Formula, Symmetry, System, experiment, Method, Result
BaC6, P6/mmm, -, -, "PBEsol, quasi-harmonic to first order, at constant pressure, with the electrons' part, if any", isobaric heat capacity Cp at 300 K (PBEsol) 83.3 J/(mol K)
LiGe2SbTe4, Cmmm, temperature: 300, -, "PET-OMAD, anharmonic (SCPH), at 300 K (on a structure that the potential relaxed and DFT didn't)", "equilibrium volume at 300 K (SCPH, MLIP) 26.95 Å³/atom; MLP-based SCPH phonon entropy Sph at 300 K 357.6 J/(mol K)"
KBSe2, Fddd, element: K, -, "a learned potential, harmonic, at constant volume, on a structure that the potential relaxed and DFT didn't", "lattice specific heat Cv at 298 K (harmonic phonons, ML potential) 85.6 J/(mol K)"
tetragonal rutile tin dioxide (SnO2), -, -, "linear thermal expansion coefficient = 3.37 10⁻⁶/K (tetragonal, 298 to 773 K), linear thermal expansion coefficient = 4 10⁻⁶/K (rutile, in the basal plane), linear thermal expansion coefficient = 3.7 10⁻⁶/K (rutile, along c), Grüneisen parameter = 0.88, heat capacity = 52.59 J/(mol K) (cassiterite, 298 K)", PET-OMAD-S (machine-learned potential), lowest zone-centre optic mode frequency (negative when imaginary) 54.51 1/cm; isotropically averaged linear thermal expansion coefficient (TEC) at 300 K 3.719 10⁻⁶/K; α⊥c(300 K) 4.153 10⁻⁶/K; CTE ∥ c at 300 K 2.850 10⁻⁶/K; Grüneisen γ(300 K) 0.772; Cp (300 K) 56.85 J/(mol K)
CaRh2P2, I4/mmm, -, -, PBEsol, lowest zone-centre optic mode frequency (negative when imaginary) 98.27 1/cm; isotropically averaged linear thermal expansion coefficient (TEC) at 300 K 11.30 10⁻⁶/K; Grüneisen γ(300 K) 2.059; Cp (300 K) 116.75 J/(mol K); absolute entropy at 298.15 K 136.25 J/(mol K)
CoVO3, P-1, -, -, "harmonic phonons (r2SCAN+U, with PBEsol+U's Born charges)", first phononic bandgap edge ratio f_upper/f_lower from r2SCAN+U (1 when there is no gap) 1; zero-point energy (r2SCAN+U) 68.9 meV atom⁻¹; vibrational entropy at 298 K (r2SCAN+U) 86.0 J/(mol K); vibrational heat capacity Cv at 298 K from r2SCAN+U harmonic phonons 94.5 J/(mol K)
ZnPdF6, R-3, -, -, PBEsol, lowest zone-centre optic mode frequency (negative when imaginary) 136.0 1/cm; Grüneisen γ(300 K) 0.706; Cp (300 K) 166.64 J/(mol K); absolute entropy at 298.15 K 186.64 J/(mol K)
L12 InPt3, Pm-3m, -, -, PET-OMAD-S (machine-learned potential), lowest zone-centre optic mode frequency (negative when imaginary) 107.8 1/cm; isotropically averaged linear thermal expansion coefficient (TEC) at 300 K 10.88 10⁻⁶/K; Grüneisen γ(300 K) 2.615; Cp (300 K) 99.40 J/(mol K); absolute entropy at 298.15 K 165.08 J/(mol K)